Simulation summary

Nb2MoB6 (P6/mmm) by DFT (r2SCAN) => convex hull distance ΔE_hull 70 meV per atom, cohesion energy 6.78 eV/atom, DOS at EF 0.32 per eV per atom, bare Sommerfeld coefficient 6.84 mJ/(mol K²), density ρ 7.04 g cm⁻³
Hf₃Fe (Immm) by DFT (r2SCAN) => convex hull distance ΔE_hull 96 meV per atom, cohesion energy 5.94 eV/atom, DOS at EF 0.66 per eV per atom, bare Sommerfeld coefficient 6.20 mJ/(mol K²), density ρ 12.9 g cm⁻³, SOC-corrected formation energy -0.008 eV/atom
CaNi₅P₂ (Immm) by DFT (r2SCAN) => convex hull distance ΔE_hull 6 meV per atom, cohesion energy 4.65 eV/atom, DOS at EF 0.64 per eV per atom, bare Sommerfeld coefficient 12.00 mJ/(mol K²), density ρ 6.40 g cm⁻³
Ag₃HfF₈ (Pm3̄m) by DFT (r2SCAN) => convex hull distance ΔE_hull 63 meV per atom, cohesion energy 4.21 eV/atom, DOS at EF 0.70 per eV per atom, bare Sommerfeld coefficient 19.7 mJ/(mol K²), density ρ 6.75 g cm⁻³, SOC-corrected formation energy -2.379 eV/atom
Y₄PtGe₈ (Pmm2) by DFT (r2SCAN) => convex hull distance ΔE_hull 61 meV per atom, cohesion energy 4.80 eV/atom, DOS at EF 0.33 per eV per atom, bare Sommerfeld coefficient 10.0 mJ/(mol K²), density ρ 6.92 g cm⁻³, SOC-corrected formation energy -0.707 eV/atom
Ca₂Pt₇AlSi₃ (I4̄m2) by DFT (r2SCAN) => convex hull distance ΔE_hull 44 meV per atom, cohesion energy 5.72 eV/atom, DOS at EF 0.22 per eV per atom, bare Sommerfeld coefficient 6.8 mJ/(mol K²), density ρ 11.65 g cm⁻³, SOC-corrected formation energy -0.952 eV/atom
Sr₂Rh₃Sn₄ (Fmmm) by DFT (r2SCAN) => convex hull distance ΔE_hull 116 meV per atom, cohesion energy 4.23 eV/atom, DOS at EF 0.45 per eV per atom, bare Sommerfeld coefficient 9.54 mJ/(mol K²), density ρ 7.61 g cm⁻³, SOC-corrected formation energy -0.564 eV/atom
Ti2SnP (R3m) by DFT (r2SCAN) => convex hull distance ΔE_hull 85 meV per atom, cohesion energy 4.82 eV/atom, DOS at EF 0.67 per eV per atom, bare Sommerfeld coefficient 6.36 mJ/(mol K²), density ρ 5.66 g cm⁻³, SOC-corrected formation energy -0.812 eV/atom
Ca₆Au₅In (Cmmm) by DFT (r2SCAN) => convex hull distance ΔE_hull 52 meV per atom, cohesion energy 3.42 eV/atom, DOS at EF 0.64 per eV per atom, bare Sommerfeld coefficient 18.0 mJ/(mol K²), density ρ 7.65 g cm⁻³, SOC-corrected formation energy -0.763 eV/atom
discandium carbide (Sc2C) (R3̄m) by DFT (r2SCAN) => convex hull distance ΔE_hull 0.0 meV per atom, cohesion energy 5.80 eV/atom, DOS at EF 0.54 per eV per atom, bare Sommerfeld coefficient 3.84 mJ/(mol K²), density ρ 3.18 g cm⁻³
YZrIn6 (P4/mmm) by DFT (r2SCAN) => convex hull distance ΔE_hull 19 meV per atom, cohesion energy 3.44 eV/atom, DOS at EF 0.35 per eV per atom, bare Sommerfeld coefficient 6.56 mJ/(mol K²), density ρ 7.70 g cm⁻³
K3AcOs2O9 (P-3m1) by DFT (r2SCAN) => convex hull distance ΔE_hull 66 meV per atom, cohesion energy 5.03 eV/atom, DOS at EF 0.29 per eV per atom, bare Sommerfeld coefficient 10.2 mJ/(mol K²), density ρ 6.66 g cm⁻³, SOC-corrected formation energy -1.843 eV/atom